Simulation summary

| formula | symmetry | functional | distance to the convex hull [meV per atom] | cohesive energy (E_coh) [eV per atom] | Fermi-level density of states [per eV per atom] | unenhanced Sommerfeld coefficient γ [mJ/(mol K²)] | crystallographic density D_x [g/cc] | formation enthalpy with spin-orbit coupling [eV per atom] |
|---|---|---|---|---|---|---|---|---|
| Rh2FeSn | Fm-3m | r2SCAN | 53 | 5.03 | 0.52 | 4.88 | 10.52 | -0.327 |